First-principles data

With DFT (r2SCAN), we obtain for CCa2F2N2 in P-3m1 a per-axis rms displacement of Ca atoms from equilibrium at 298 K of 0.089 Å, a per-axis rms displacement of C atoms from equilibrium at 298 K of 0.090 Å, a per-axis rms displacement of N atoms from equilibrium at 298 K of 0.105 Å and a per-axis rms displacement of F atoms from equilibrium at 298 K of 0.100 Å. Calculations on Cu3RbSe2 in P-3m1 with r²SCAN+rVV10 yield a per-axis rms displacement of Rb atoms from equilibrium at 298 K of 0.174 Å, a per-axis rms displacement of Cu atoms from equilibrium at 298 K of 0.162 Å and a per-axis rms displacement of Se atoms from equilibrium at 298 K of 0.157 Å. With DFT (r2SCAN), we obtain for Ca3Ga4O9 in Cmm2 a per-axis rms displacement of Ca atoms from equilibrium at 298 K of 0.093 Å, a per-axis rms displacement of Ga atoms from equilibrium at 298 K of 0.074 Å and a per-axis rms displacement of O atoms from equilibrium at 298 K of 0.093 Å. With r²SCAN+rVV10, we obtain for antifluorite potassium telluride a per-axis rms displacement of K atoms from equilibrium at 298 K of 0.172 Å and a per-axis rms displacement of Te atoms from equilibrium at 298 K of 0.152 Å. With r²SCAN+U, we obtain for CrMoO8Sr4 in C2/m a per-axis rms displacement of Sr atoms from equilibrium at 298 K of 0.078 Å, a per-axis rms displacement of Cr atoms from equilibrium at 298 K of 0.056 Å, a per-axis rms displacement of Mo atoms from equilibrium at 298 K of 0.054 Å and a per-axis rms displacement of O atoms from equilibrium at 298 K of 0.086 Å. With DFT (r2SCAN), we obtain for RbLi6(BO3)2F in Pnma a per-axis rms displacement of Rb atoms from equilibrium at 298 K of 0.146 Å, a per-axis rms displacement of Li atoms from equilibrium at 298 K of 0.113 Å, a per-axis rms displacement of B atoms from equilibrium at 298 K of 0.084 Å, a per-axis rms displacement of O atoms from equilibrium at 298 K of 0.101 Å and a per-axis rms displacement of F atoms from equilibrium at 298 K of 0.144 Å.